Within SCAN, ordered Ge0.125Sn0.875 [P-43m] is found to have a unit cell volume (8 atoms) of 268.7 Å³.
Ba2AuIrO6 [I4/m] was studied in r2SCAN meta-GGA, where its unit cell volume (20 atoms) equals 289.0 Å³.
AgIn3Se5 [C222] was studied in r2SCAN+rVV10, where its unit cell volume equals 1012 Å³ and its number of atoms in the cell equals 36.
Ni5SiO7 [R3m] was studied in r2SCAN+U, where its unit cell volume (hexagonal axes) equals 1463 Å³ and its number of atoms in the cell equals 156.
LiScAuTl [F-43m] was studied in DFT-LDA, where its unit cell volume (16 atoms) equals 279.1 Å³ and its volume per atom equals 17.44 Å³.
trirutile Al2TeO6 was studied in DFT (PBE), where its unit cell volume equals 179.6 Å³ and its number of formula units Z equals 2.
GaAl4P2As3 [R3m] was studied in DFT (PBEsol), where its unit cell volume (hexagonal axes) equals 654.4 Å³ and its number of formula units Z equals 3.
ordered Na0.25K0.75Br [Cmmm] was studied in MS1, where its unit cell volume (16 atoms) equals 554.1 Å³.
HfPtSe2Te2 [C2/m] was studied in rev-vdW-DF2, where its unit cell volume (Z = 2) equals 306.3 Å³.
Within PBE+U, Mg2MnNb2O8 [C2/c] is found to have a unit cell volume (Z = 4) of 616.2 Å³.
Sr2CuO2Br [R-3m] was studied in MACE-MPA-0+D3(BJ) (machine-learned potential), where its unit cell volume (hexagonal axes) equals 395.6 Å³ and its number of atoms in the cell equals 18.
Within r2SCAN+rVV10, ordered Cd0.75Zn0.25S [Pmn21] is found to have a unit cell volume (16 atoms) of 375.5 Å³.
Within HSEsol, Y2RuPdZn [Imm2] is found to have a unit cell volume (Z = 2) of 196.6 Å³.
Within DFT (PBE), La2Sn [P63/mmc] is found to have a unit cell volume of 193.6 Å³ and a number of formula units Z of 2.
Within r2SCAN meta-GGA, CsNa2Ba2H5I2 [I4/mmm] is found to have a unit cell volume of 591.8 Å³ and a number of atoms in the cell of 24.
K2YBiTe4 [P2/m] was studied in AM05, where its unit cell volume equals 287.9 Å³ and its number of atoms in the cell equals 8.